AgIn(SeO4)2 [C2/m], at 300 K
functional: r²SCAN
median speed (heat carriers along the best direction): 1.6 km/s
median lifetime (heat carriers along the best direction): 1.6 ps